First-principles data

Compound & Symmetry & Case & Theory & Calculated minimum direct energy gap [eV] & measured \\
\hline
hexagonal diamond Si & P63/mmc & +1.5% uniaxial strain along [11-20] & SCC-DFTB (tight binding) & 1.129 & unstrained Si (Fd-3m): smallest direct gap 3.5 eV (single crystal, approximate) \\